Calculations on FeMn2Pt [P4/mmm] with GGA-PBEsol (remark: doubtful) yield a ΔHf of -0.10 eV/atom.

With r²SCAN, we obtain for CuPtPd [#107] a ΔHf of -0.11 eV/atom.

With r2SCAN+D3(BJ)-ATM, we obtain for InMg2Rh3 [#123] a ΔHf of -0.54 eV/atom.

Calculations on NbHgSe3 [#4] with r2SCAN+rVV10 yield a ΔHf of -0.67 eV/atom.

Calculations on ScLuLa6O2 [#225] with rev-vdW-DF2 (remark: doubtful: it includes the strain energy of another functional's geometry) yield a ΔHf of -1.23 eV/atom.

With GGA-PBEsol, we obtain for ZrNbC2 [R-3m] a ΔHf of -0.80 eV/atom.

With r2SCAN+SOC, we obtain for Nb4Pt [I4/m] a ΔHf of -0.30 eV/atom.

Calculations on RuBC [P21/m] with GGA-PBEsol yield a ΔHf of 0.32 eV/atom.